Computed values

* CsPuSnTe3 in P21/m: r2SCAN+rVV10 field gradient Vzz (Cs) -4.86 ×10²¹ V/m², field gradient's asymmetry (Cs) 0.20, quadrupole coupling size (Cs) 0.403 MHz, highest NQR line (Cs) 0.086 MHz, field gradient Vzz (Sn) -9.58 ×10²¹ V/m², field gradient's asymmetry (Sn) 0.41